DFT results

crystal & symmetry & functional & remark & result \\
\hline
SnPt2 & I4/mmm & r2SCAN & - & total magnetic moment per formula unit 0.00 μB \\
NaCuPO4 & P212121 & r2SCAN & - & magnetic moment per formula unit 0.00 μB \\
RuRb2As2 & Fd-3m & r2SCAN & - & total spin moment 1.68 μB/formula unit \\
FeMgRb2F6 & R-3m & PBE+U & another spin order may be lower & net moment 4.0 μB per formula unit \\